According to r²SCAN+rVV10, K3La2BiS6 (C2/m) has an electron density-of-states effective mass of 2.1 m0, an effective density of states for electrons at T = 300 K of 7.8e+19 cm^-3, an energy separation to the next conduction band of 0.17 eV, an effective mass (holes) of 3.0 m0, a hole density-of-states effective mass of 11 m0 and a N_v at 300 K of 8.7e+20 cm^-3. According to r2SCAN, SrSc4Pd5 (P4/mmm) has an electric field gradient V_zz at Sr of -9.85 ×10²¹ V/m², a η of the EFG at Sr of 0.00, an absolute value of eQV_zz/h at the strontium nucleus of 72.6 MHz and a highest nuclear quadrupole resonance frequency of strontium of 12.1 MHz. At the HSE06 level, CrVSiO₅ (C2/c, no. 15) shows an enthalpy of formation of -2.71 eV/atom. According to r²SCAN+U, Sr₂Co(BO₃)₂ (C2/m, no. 12) (absolute temperature 300 K) has a heat capacity at constant volume (C_v) of 2.50 MJ/(m³ K). According to r²SCAN with HSE06 band edges, interstitial Mo in Sc₆MoO₁₂ (R3̄, no. 148) (remark: further charges may be stable) has a triple donor level (2+/3+) above E_v of 3.33 eV and a triple donor level (2+/3+) below E_c of 0.47 eV. At the r²SCAN+rVV10 level, Y₅SiTe₄ (C2/m, no. 12) shows a density of 5.77 g cm⁻³, an E_hull (compound itself excluded from the hull) of 5 meV per atom, a cohesive energy of the solid of 5.17 eV/atom and a density of states at the Fermi level of 0.39 per eV per atom. According to HSE06, YTiO₃Br (C2/m, no. 12) has a theoretical band gap of 4.35 eV. At the r2SCAN level, V5Cr4Au (P4/mmm) shows a Curie temperature of 1310 K, a T_MF of 1970 K, a Weiss constant θ of -3230 K and a magnon bandwidth W of 718 meV.